First-principles data

| formula | symmetry | theory | result |
|---|---|---|---|
| trigonal CsAgGa2Br8 | P-3, trigonal | r2SCAN+rVV10 | energy above the convex hull 0.0 meV/atom; atomisation energy per atom 2.93 eV/atom; density ρ 4.48 g/cm³ |
| monoclinic Cs3Ca2USe6 | C2/m, monoclinic | r2SCAN+rVV10 | energy above the convex hull 0.0 meV/atom; atomisation energy per atom 4.22 eV/atom; density ρ 5.05 g/cm³; formation energy with SOC -1.810 eV/atom |
| HfZrN2I2 | Pmm2 | r2SCAN+rVV10 | energy above the convex hull 1 meV/atom; atomisation energy per atom 5.87 eV/atom; density ρ 6.36 g/cm³; formation energy with SOC -1.664 eV/atom |
| triclinic CrPuO4(OH)2 | P-1, triclinic | r²SCAN | energy above the convex hull 148 meV/atom; atomisation energy per atom 4.77 eV/atom; density ρ 6.34 g/cm³; formation energy with SOC -1.977 eV/atom |
| Ca6NpO8 | Fm-3m | r2SCAN+U | energy above the convex hull 77 meV/atom; density ρ 4.43 g/cm³ |
| triclinic C11H8O4 | P-1, triclinic | r2SCAN+rVV10 | energy above the convex hull 243 meV/atom; atomisation energy per atom 5.31 eV/atom; density ρ 1.56 g/cm³ |
| trigonal NaAgRuBr6 | P-31c, trigonal | r2SCAN+rVV10 | energy above the convex hull 31 meV/atom; atomisation energy per atom 2.87 eV/atom; density ρ 4.93 g/cm³ |
| hexagonal YHBrCl | P-6m2, hexagonal | r2SCAN+rVV10 | energy above the convex hull 3 meV/atom; atomisation energy per atom 4.30 eV/atom; density ρ 4.10 g/cm³ |